Formula, Functional, Effective work function (EWF) [eV]
"TiN on 2.57 nm HfO2 and 0.4 nm SiO2, cap plane with 2 Al and 1 Zr, oxygen plane with 3 vacant, contact plane with 4 vacant", PBEsol interface line-up with HSE06 oxide band edges, 5.20